Computed values

Compound, Space group, Theory, Result
YCrBr6, C2, r²SCAN+U+rVV10, energy of exfoliation 11.6 meV/Å^2; E_exfol/atom 57 meV/atom; single-layer ionization energy (IE) 7.50 eV; depth of the monolayer conduction band minimum below the vacuum level 5.02 eV
Ni-lizardite (nickel silicate hydroxide), -, r²SCAN+U+rVV10, energy of exfoliation 38.1 meV/Å^2
tetragonal zirconium monotelluride, "P4/nmm, No. 129", r²SCAN+rVV10, energy of exfoliation 31.9 meV/Å^2; E_exfol/atom 115 meV/atom; monolayer density of states at the Fermi level 0.62 per eV per atom; monolayer work function 3.67 eV; vertical distance between the top and bottom atoms of a layer 4.30 Å
orthorhombic indium sulfide iodide, "Pmmn, No. 59", r²SCAN+rVV10, energy of exfoliation 13.3 meV/Å^2
orthorhombic Ta₅Mo₅S₂, "Immm, No. 71", r²SCAN+rVV10, energy of exfoliation 31.0 meV/Å^2; non-dispersion part of the exfoliation energy 6.5 meV/Å^2
monoclinic Bi₂AsS₂, "C2/m, No. 12", r²SCAN+D4, energy of exfoliation 35.5 meV/Å^2
monoclinic PtV₂S₆, "C2/m, No. 12", r²SCAN+rVV10, energy of exfoliation 25.4 meV/Å^2; E_exfol/atom 77 meV/atom; monolayer density of states at the Fermi level 0.21 per eV per atom; monolayer band overlap 0.24 eV; monolayer work function 5.65 eV
Al4Cr3Te10, R3m, r²SCAN+rVV10, energy of exfoliation 15.1 meV/Å^2
α-Bi2O2(SeO3), Aem2, r²SCAN+rVV10, energy of exfoliation 29.9 meV/Å^2
tetragonal CrO(PO₄), "P4/n, No. 85", r²SCAN+rVV10, energy of exfoliation 24.8 meV/Å^2; non-dispersion part of the exfoliation energy 6.36 meV/Å^2
rhombohedral NbHSeS, "R3m, No. 160", r²SCAN+rVV10, energy of exfoliation 21.9 meV/Å^2; E_exfol/atom 54 meV/atom; exfoliation energy relative to a lower-energy bulk stacking 22.6 meV/Å^2; vacuum level shift ΔE_vac across the layer 0.60 eV
monoclinic Nb₂NiSe₂S₄, "C2/m, No. 12", r²SCAN+rVV10, energy of exfoliation 22.1 meV/Å^2; E_exfol/atom 73 meV/atom; monolayer density of states at the Fermi level 0.17 per eV per atom; monolayer band overlap 0.52 eV; monolayer work function 5.71 eV
GeS, Cmcm, r²SCAN+D4, energy of exfoliation 13.5 meV/Å^2
InTe, P63/mmc, r²SCAN+rVV10, energy of exfoliation 14.5 meV/Å^2; non-dispersion part of the exfoliation energy 3.11 meV/Å^2
SrSn2P2, P-3m1, r²SCAN+rVV10, energy of exfoliation 23.1 meV/Å^2; E_exfol/atom 65 meV/atom; exfoliation energy relative to a lower-energy bulk stacking 32.0 meV/Å^2
monoclinic FeNbTe₃, "P2₁/m, No. 11", r²SCAN+rVV10, energy of exfoliation 20.97 meV/Å^2
monoclinic AlTeSe₄, "P2/m, No. 10", r²SCAN+rVV10, energy of exfoliation 17.5 meV/Å^2; E_exfol/atom 70 meV/atom; exfoliation energy relative to a lower-energy bulk stacking 18.1 meV/Å^2; monolayer density of states at the Fermi level 0.29 per eV per atom; monolayer work function 5.91 eV
GaSn3S7, R-3, r²SCAN+rVV10, energy of exfoliation 17.7 meV/Å^2; single-layer E_vac − E_VBM (E_vac − EF for a metal) 5.58 eV; isolated-layer net areal moment density m/A 0 μB per nm²; computed smallest direct bandgap minus fundamental bandgap of an isolated layer 0.24 eV; computed bulk-to-monolayer band-gap widening 0.25 eV
HfCuBi, I4/mmm, r²SCAN+rVV10, energy of exfoliation 19.0 meV/Å^2; E_exfol/atom 32 meV/atom; exfoliation energy relative to a lower-energy bulk stacking 25.5 meV/Å^2; monolayer density of states at the Fermi level 0.40 per eV per atom; monolayer work function 4.07 eV
monoclinic SrBi₂O₄, "C2/m, No. 12", r²SCAN+rVV10, energy of exfoliation 22.0 meV/Å^2; E_exfol/atom 41 meV/atom; single-layer ionization energy (IE) 4.90 eV
tetragonal Ta₂Ni₇Te, "I4mm, No. 107", r²SCAN+rVV10, energy of exfoliation 33.7 meV/Å^2; non-dispersion part of the exfoliation energy 9.3 meV/Å^2
rhombohedral molybdenum diselenide, "R3m, No. 160", r²SCAN+rVV10, energy of exfoliation 22.4 meV/Å^2; E_exfol/atom 71 meV/atom; single-layer ionization energy (IE) 5.59 eV; depth of the monolayer conduction band minimum below the vacuum level 4.03 eV; vertical distance between the top and bottom atoms of a layer 3.31 Å